First-principles data

TlVCl3 (P63/mmc) | r2SCAN + spin-orbit coupling | local orbital moment on V for spin quantisation along the c axis: -0.025 μB | V orbital moment for magnetization along the b axis: -0.023 μB